Task: estimate the DFT-r2SCAN result for triclinic Na<sub>3</sub>CaBiO<sub>5</sub> (space group P-1, no. 2).
Answer: D<sub>calc</sub> 5.00 g/cm^3, energy above the convex hull of competing phases 3 meV atom⁻¹ and cohesive energy of the solid 4.06 eV atom⁻¹

Q: What does rev-vdW-DF2 give for monoclinic CsTaCl<sub>6</sub> (cesium hexachlorotantalate) (space group C2/c, no. 15)?
A: The D<sub>calc</sub> is 3.84 g/cm^3 and the energy above the convex hull of competing phases is -82 meV atom⁻¹.

Q: What does DFT-r2SCAN give for AgHgAuS2 (space group P21)?
A: The D<sub>calc</sub> is 8.61 g/cm^3 and the cohesive energy of the solid is 2.68 eV atom⁻¹.

Q: What does DFT-r2SCAN give for tetragonal BaSr<sub>2</sub>Ti<sub>2</sub>O<sub>7</sub> (space group I4/mmm, no. 139) (spin-unpolarized)?
A: The D<sub>calc</sub> is 5.41 g/cm^3 and the cohesive energy of the solid is 6.28 eV atom⁻¹.

Task: estimate the DFT-r2SCAN result for cubic potassium hexafluorosilicate (space group Fm-3m, no. 225).
Answer: D<sub>calc</sub> 2.82 g/cm^3, energy above the convex hull of competing phases -73 meV atom⁻¹ and cohesive energy of the solid 4.71 eV atom⁻¹
In the lab, it shows a density of 2.665 g/cm³ (cubic, 290 K).

Task: estimate the DFT-r2SCAN result for monoclinic CaNd<sub>2</sub>Pd<sub>2</sub> (space group C2/m, no. 12).
Answer: D<sub>calc</sub> 6.55 g/cm^3

Task: estimate the DFT-r2SCAN result for half-Heusler MgAuSn (space group F-43m, no. 216).
Answer: D<sub>calc</sub> 8.44 g/cm^3, energy above the convex hull of competing phases -65 meV atom⁻¹ and electronic DOS g(E<sub>F</sub>) 0.34 per eV per atom

Q: What does DFT-r2SCAN give for tetragonal Li<sub>4</sub>MgPdHg<sub>2</sub> (space group I4/mmm, no. 139)?
A: The D<sub>calc</sub> is 7.11 g/cm^3, the cohesive energy of the solid is 1.94 eV atom⁻¹ and the electronic DOS g(E<sub>F</sub>) is 0.336 per eV per atom.

Q: What does r2SCAN+U+rVV10 give for orthorhombic KVCl<sub>3</sub> (space group Pnma, no. 62)?
A: The D<sub>calc</sub> is 2.67 g/cm^3 and the energy above the convex hull of competing phases is -13 meV atom⁻¹.

Q: What does DFT-r2SCAN give for tetragonal CeScGe (space group I4/mmm, no. 139)?
A: The D<sub>calc</sub> is 5.66 g/cm^3, the energy above the convex hull of competing phases is -16 meV atom⁻¹, the cohesive energy of the solid is 4.74 eV atom⁻¹ and the electronic DOS g(E<sub>F</sub>) is 0.69 per eV per atom.

Task: estimate the r2SCAN+rVV10 result for tetragonal Tl<sub>2</sub>Cu<sub>2</sub>SnSe<sub>4</sub> (space group P4<sub>2</sub>/mcm, no. 132).
Answer: D<sub>calc</sub> 7.25 g/cm^3, cohesive energy of the solid 3.32 eV atom⁻¹ and electronic DOS g(E<sub>F</sub>) 0.027 per eV per atom

Task: estimate the r2SCAN+U result for monoclinic Mo<sub>3</sub>O<sub>5</sub> (space group C2/c, no. 15).
Answer: D<sub>calc</sub> 6.25 g/cm^3 and energy above the convex hull of competing phases 62 meV atom⁻¹

Q: What does DFT-r2SCAN give for Ti2N2IBr (space group Pmm2)?
A: The D<sub>calc</sub> is 4.51 g/cm^3 and the energy above the convex hull of competing phases is 6 meV atom⁻¹.

Task: estimate the DFT-r2SCAN result for orthorhombic La<sub>2</sub>Pd<sub>2</sub>CuAl<sub>5</sub> (space group Ibam, no. 72).
Answer: D<sub>calc</sub> 5.80 g/cm^3, energy above the convex hull of competing phases 29 meV atom⁻¹, cohesive energy of the solid 4.49 eV atom⁻¹ and electronic DOS g(E<sub>F</sub>) 0.47 per eV per atom

Task: estimate the r2SCAN+rVV10 result for orthorhombic PbSnSe<sub>2</sub> (space group Pmn2<sub>1</sub>, no. 31).
Answer: D<sub>calc</sub> 7.18 g/cm^3, energy above the convex hull of competing phases 20 meV atom⁻¹ and cohesive energy of the solid 3.55 eV atom⁻¹

Q: What does r2SCAN+rVV10 give for orthorhombic Sr(OH)<sub>2</sub>·H<sub>2</sub>O (space group Pmc2<sub>1</sub>, no. 26)?
A: The D<sub>calc</sub> is 3.16 g/cm^3, the energy above the convex hull of competing phases is -19 meV atom⁻¹ and the cohesive energy of the solid is 4.16 eV atom⁻¹.

Q: What does DFT-r2SCAN give for HfPt2 (space group Pnma)?
A: The D<sub>calc</sub> is 18.69 g/cm^3, the energy above the convex hull of competing phases is 38 meV atom⁻¹, the cohesive energy of the solid is 7.05 eV atom⁻¹ and the electronic DOS g(E<sub>F</sub>) is 0.24 per eV per atom.

Q: What does DFT-r2SCAN give for cubic CsLiMoO<sub>4</sub> (cesium lithium molybdate) (space group F-43m, no. 216)?
A: The D<sub>calc</sub> is 3.34 g/cm^3, the energy above the convex hull of competing phases is 7 meV atom⁻¹ and the cohesive energy of the solid is 5.07 eV atom⁻¹.

Q: What does DFT-r2SCAN give for orthorhombic RuO<sub>2</sub>F<sub>2</sub> (space group Fdd2, no. 43)?
A: The D<sub>calc</sub> is 4.95 g/cm^3, the cohesive energy of the solid is 4.04 eV atom⁻¹ and the electronic DOS g(E<sub>F</sub>) is 0.268 per eV per atom.

Task: estimate the DFT-r2SCAN result for CsNbNF3 (space group C2/m).
Answer: D<sub>calc</sub> 4.43 g/cm^3, energy above the convex hull of competing phases -23 meV atom⁻¹ and cohesive energy of the solid 5.17 eV atom⁻¹

Q: What does r2SCAN+rVV10 give for monoclinic U<sub>2</sub>O<sub>3</sub>Cl<sub>4</sub> (space group C2/m, no. 12)?
A: The D<sub>calc</sub> is 5.42 g/cm^3, the energy above the convex hull of competing phases is 21 meV atom⁻¹ and the cohesive energy of the solid is 5.60 eV atom⁻¹.

Task: estimate the DFT-PBE result for hexagonal Zr<sub>2</sub>Rh<sub>3</sub>Sn<sub>3</sub> (space group P6<sub>3</sub>/mcm, no. 193).
Answer: D<sub>calc</sub> 8.88 g/cm^3, energy above the convex hull of competing phases 99 meV atom⁻¹, cohesive energy of the solid 5.48 eV atom⁻¹ and electronic DOS g(E<sub>F</sub>) 0.63 per eV per atom

Task: estimate the DFT-PBE result for LaHoSeS2 (space group Pnma).
Answer: D<sub>calc</sub> 4.89 g/cm^3 and energy above the convex hull of competing phases 39 meV atom⁻¹

Q: What does DFT-r2SCAN give for KCoMo2O8 (space group P-3m1)?
A: The D<sub>calc</sub> is 3.74 g/cm^3 and the cohesive energy of the solid is 5.26 eV atom⁻¹.